{"formula": "Ga2BAs2Sb", "sg": "P3m1", "xc": "DFT-LDA", "cell volume V (Z = 2) [Å³]": 247.6}
{"formula": "IrMn", "sg": "C2/m", "xc": "PET-OMat-S (machine-learned potential)", "cell volume V [Å³]": 53.99, "number of atoms in the cell": 4}
{"formula": "SnCl2 (stannous chloride)", "sg": "Fm-3m", "xc": "vdW-DF-cx", "cell volume V (Z = 4) [Å³]": 321.2, "volume per atom [Å³]": 26.77}
{"formula": "chalcopyrite CdSiAs2", "sg": "I-42d", "xc": "SCAN", "cell volume V (Z = 4) [Å³]": 380.7}
{"formula": "Zn5SSe3Te", "sg": "Imm2", "xc": "PET-OMat-S (machine-learned potential)", "cell volume V (20 atoms) [Å³]": 480.8, "volume per atom [Å³]": 24.04}
{"formula": "Ta4WZr2C7", "sg": "Cm", "xc": "GGA-PBE", "cell volume V (28 atoms) [Å³]": 323.9}
{"formula": "AgAlS2", "sg": "R-3m", "xc": "B1WC", "cell volume V (hexagonal axes) [Å³]": 229.6, "number of atoms in the cell": 12}
{"formula": "MgCd2ZnO4", "sg": "P3m1", "xc": "GGA-PBEsol", "cell volume V [Å³]": 111.6, "number of atoms in the cell": 8}
{"formula": "RbBi(IO3)4", "sg": "Cc", "xc": "r2SCAN+rVV10", "cell volume V (Z = 8) [Å³]": 2327}
{"formula": "Mg2CrSeO8", "sg": "Amm2", "xc": "PBE+U", "cell volume V [Å³]": 306.8, "number of formula units Z": 2}
{"formula": "Al3GaTeSe3", "sg": "Cm", "xc": "rev-vdW-DF2", "cell volume V [Å³]": 423.8, "number of formula units Z": 2, "volume per atom [Å³]": 26.49}
{"formula": "NdScI3", "sg": "C2/m", "xc": "r2SCAN+rVV10", "cell volume V [Å³]": 726.2, "number of atoms in the cell": 20, "volume per atom [Å³]": 36.31}
{"formula": "YRhSi", "sg": "P4/nmm", "xc": "optPBE-vdW", "cell volume V [Å³]": 114.0, "number of atoms in the cell": 6}
{"formula": "AlB2-type niobium diboride", "sg": "P6/mmm", "xc": "PET-OMAD-S (machine-learned potential)", "cell volume V (3 atoms) [Å³]": 27.33, "volume per atom [Å³]": 9.111}
{"formula": "Hf6Ga2N", "sg": "P-3m1", "xc": "r2SCAN+D3(BJ)", "cell volume V [Å³]": 161.3, "number of formula units Z": 1}
{"formula": "Ta3NbMoS10", "sg": "R3m", "xc": "r2SCAN+rVV10", "cell volume V (hexagonal axes) [Å³]": 867.6, "number of atoms in the cell": 45}
{"formula": "Al10As2Sb5P3", "sg": "Pm", "xc": "PET-OMAD-S (machine-learned potential)", "cell volume V (20 atoms) [Å³]": 498.9}
{"formula": "AlN (aluminum nitride)", "sg": "F-43m", "xc": "PET-OMat-S (machine-learned potential)", "cell volume V (8 atoms) [Å³]": 85.29}
{"formula": "ZrCuSn", "sg": "Pnma", "xc": "r²SCAN", "cell volume V (Z = 4) [Å³]": 223.9, "volume per atom [Å³]": 18.66}
{"formula": "Al5P2As3", "sg": "R3m", "xc": "GGA-PBEsol", "cell volume V (hexagonal axes) [Å³]": 655.6, "number of atoms in the cell": 30}
{"formula": "Sr2CeO4", "sg": "Pbam", "xc": "r2SCAN+rVV10", "cell volume V (Z = 2) [Å³]": 226.1}
{"formula": "Ca2CrO4", "sg": "I4/mmm", "xc": "GGA-PBE", "cell volume V [Å³]": 166.7, "number of formula units Z": 2}
{"formula": "SnC (tin carbide)", "sg": "R-3m", "xc": "DFT-LDA", "cell volume V (hexagonal axes, Z = 6) [Å³]": 195.6, "volume per atom [Å³]": 16.30}
{"formula": "Ti4CrGe3", "sg": "I4/mcm", "xc": "GGA-PBEsol", "cell volume V (32 atoms) [Å³]": 470.4}